Simulation summary

1. cuprostibite (Cu2Sb), (001) surface plane, Sb termination above Cu: r²SCAN outer atoms move out from slab middle (Sb) 0.10 Å
2. CdGeN2 (I-42d), (110) surface, ending in N over CdGe: r²SCAN outer atoms move out from slab middle (N) 0.09 Å
3. Ti3Al4C6 (10-14) (R-3m), half a plane of Ti termination above Al and 2 C: r²SCAN outer atoms move out from slab middle (Ti) -0.46 Å
4. MoTe2O7 (010) (P21/c), O termination above O, Te, O and MoO: r²SCAN outer atoms move out from slab middle (O) 0.13 Å
5. C26H36Cd2N2S6 (-111) (P-1), H (out of HS) termination above H, C (out of CH), half a plane of H, H (out of CH), H2S, C, S (out of HS) and CdNH2: r2SCAN+rVV10 outer atoms move out from slab middle (H) -0.74 Å
6. Ba3Cu2Ag4 (100) (C2/m), half a plane of Ba termination above Ag: r²SCAN outer atoms move out from slab middle (Ba) -0.07 Å
7. La3MgAlS7 (11-20) (P63), La termination above LaS2: r²SCAN outer atoms move out from slab middle (La) -0.39 Å
8. MgPSeS2 (001) (C2/m), Se termination above 2 S: r2SCAN+rVV10 outer atoms move out from slab middle (Se) 0.03 Å
9. Zr3C (01-12) (R-3m), Zr termination above ZrC: r²SCAN outer atoms move out from slab middle (Zr) -0.17 Å
10. CaH2P2O7 (112) (C2/c), H termination above O, O, O and H: r²SCAN outer atoms move out from slab middle (H) -0.32 Å
11. Ca2AlTaO6 (P21/c), (10-1) surface, ending in 2 O over O: r²SCAN outer atoms move out from slab middle (O) -0.23 Å
12. Hf (10-10) (P63/mmc), Hf termination above 2 Hf: r²SCAN outer atoms move out from slab middle (Hf) -0.07 Å
13. Ni3Pt4Sn (114) (I4/mmm), Ni3Pt4Sn termination above Ni3Pt4Sn: r²SCAN outer atoms move out from slab middle (Pt) -0.06 Å, outer atoms move out from slab middle (Ni) -0.05 Å, outer atoms move out from slab middle (Sn) 0.21 Å
14. W6Fe7 mu phase (10-11), half a plane of Fe termination above 2 Fe: r²SCAN outer atoms move out from slab middle (Fe) -0.06 Å
15. BiS2 (010) (C2/m), BiS2 termination above BiS2: r2SCAN+rVV10 outer atoms move out from slab middle (Bi) -0.25 Å
16. Ru2VGa (Fm-3m), (111) surface, ending in half a plane of Ga over Ru: r²SCAN outer atoms move out from slab middle (Ga) -0.07 Å